HSE06 gives monoclinic Li2Tl(CO3)(PO4) (P21/m) a computed band gap of 3.32 eV. r2SCAN predicts that orthorhombic ScMg2Ni (Cmcm) has a reflectance (450 nm) of 59 %, a reflectance (550 nm) of 62 %, a reflectance (633 nm) of 58 % and a reflectance (650 nm) of 59 %.